formula & space group & method & rise of the phonon-limited resistivity with temperature at 300 K [% per K] \\
\hline
rock-salt LaTe & Fm-3m & GGA-PBEsol & 0.34 \\
BaHgSbH & P4/nmm & GGA-PBEsol & 0.35 \\